* TiTl2RbBr6 (P-1): r2SCAN+U+rVV10 electron effective mass me* at 2° from a 2.0 m_0, me* at 23° from c 7.1 m_0, effective mass of electrons (10° from the normal to the a–c plane) 17 m_0
* InLiSi2O6 pyroxene: r2SCAN meta-GGA electron effective mass along the a axis 0.45 m_0, electron mass parallel to the b-axis 0.47 m_0, me* (⊥ ab) 0.52 m_0
* Rh2Hf2SbAs (Pm): r2SCAN meta-GGA electron mass parallel to the b-axis 0.46 m_0, electron mass 2° off the [10−1] direction 0.57 m_0, electron mass 2° off the [101] direction 1.9 m_0
* Ti3WP6O24 (R3): r2SCAN meta-GGA mn* parallel to the (001) plane 19 m_0, c-axis electron effective mass 16 m_0
* V2LiO5 (Pmn2_1): r2SCAN+U electron effective mass along the a axis 9.5 m_0, c-axis electron effective mass 20 m_0
* AuYCaTe2Se (Cmcm): r2SCAN+rVV10 electron effective mass along the a axis 0.36 m_0, electron mass parallel to the b-axis 0.39 m_0, c-axis electron effective mass 0.66 m_0
* PdK2C2 (P-3m1): r2SCAN meta-GGA mn* parallel to the (001) plane 0.75 m_0, c-axis electron effective mass 0.22 m_0
* Na6ZnSi2 (C2/m): r2SCAN meta-GGA me* at 2° from c 0.16 m_0, electron mass parallel to the b-axis 0.41 m_0, me* (2° from a*) 0.76 m_0
* NaGeVS3 (P2_1/m): r2SCAN+rVV10 electron effective mass me* at 6° from the (001) normal 2.6 m_0, electron mass parallel to the b-axis 3.5 m_0, electron effective mass me* at 6° from a 15 m_0
* NbAg2KSe4 (Ama2): r2SCAN+rVV10 electron effective mass along the a axis 0.82 m_0, c-axis electron effective mass 1.7 m_0, electron mass parallel to the b-axis 9.4 m_0
* LaAgW2O8 (C2/m): r2SCAN meta-GGA me* (5° from a*) 1.0 m_0, electron mass parallel to the b-axis 2.5 m_0, me* at 5° from c 4.5 m_0
* Sr2(CN2)I2 (C2/m): r2SCAN+rVV10 electron mass parallel to the b-axis 0.38 m_0, me* (19° from a*) 0.55 m_0, me* at 19° from c 0.71 m_0
* PdLa2O2 (I4/mmm): r2SCAN meta-GGA mn* parallel to the (001) plane 0.44 m_0, c-axis electron effective mass 10 m_0
* IrLi6RbO6 (R-3m): r2SCAN meta-GGA mn* parallel to the (001) plane 15 m_0, c-axis electron effective mass 12 m_0
* La2GeBr2 (R-3m): r2SCAN+rVV10 mn* parallel to the (001) plane 0.33 m_0, c-axis electron effective mass 7.5 m_0
* LiCsSO4 (Pnma): r2SCAN meta-GGA electron effective mass along the a axis 0.43 m_0, electron mass parallel to the b-axis 0.58 m_0, c-axis electron effective mass 0.60 m_0